crystal; symmetry; system; method; remark; result
Zn2SeS; R3m, rhombohedral; -; optB88-vdW; -; density of states within about 0.2 eV of the Fermi level 0.130 states/eV per atom
PtCoO2; R-3m, rhombohedral; uniaxial [1-100] strain of -3%, laterally clamped; r²SCAN; -; "density of states within about 0.2 eV of the Fermi level 0.119 states/eV per atom; uniaxial stress, positive in tension -12.73 GPa"
Sc2TiO; P63/mmc, hexagonal; -; LAK; -; density of states within about 0.2 eV of the Fermi level 0.759 states/eV per atom
Ru2NiAl3; P4/mmm, tetragonal; -; optPBE-vdW; -; density of states within about 0.2 eV of the Fermi level 0.574 states/eV per atom
HfZrPt2Pd4; P4/mmm, tetragonal; -; TPSS; -; density of states within about 0.2 eV of the Fermi level 0.283 states/eV per atom
Sr2Zn3Al4Si; P-4m2, tetragonal; -; LDA; -; density of states within about 0.2 eV of the Fermi level 0.304 states/eV per atom
Rh3Ga2Al; P4/mmm, tetragonal; in the Co3Ga2Al lattice; AM05; -; density of states within about 0.2 eV of the Fermi level 0.269 states/eV per atom
YZr2; R-3m, rhombohedral; -; HISS+SOC; -; "density of states within about 0.2 eV of the Fermi level 0.749 states/eV per atom; mean Fermi velocity 3.477 10⁵ m/s"
Ru5Ag3; Amm2, orthorhombic; in the Ru5Rh3 lattice; LDA; -; density of states within about 0.2 eV of the Fermi level 1.045 states/eV per atom
VCu3; P63/mmc, hexagonal; -; WC; not the ground state; "density of states within about 0.2 eV of the Fermi level 0.893 states/eV per atom; spin polarisation near the Fermi level 9.92 %; largest spin moment on one atom 1.322 μB"
Pd3In; Pm-3m, cubic; -; M06-SX; -; "density of states within about 0.2 eV of the Fermi level 0.318 states/eV per atom; mean Fermi velocity 8.456 10⁵ m/s"
Cd5Cu; P-3m1, trigonal; -; r²SCAN; -; "density of states within about 0.2 eV of the Fermi level 0.281 states/eV per atom; Drude plasma energy (mean over directions) 8.604 eV; Drude plasma energy (in the basal plane) 9.143 eV; Drude plasma energy (along c) 7.412 eV; resistivity times mean free path, ρλ (mean over directions) 9.278 10⁻¹⁶ Ω m²; resistivity times mean free path, ρλ (in the basal plane) 8.129 10⁻¹⁶ Ω m²"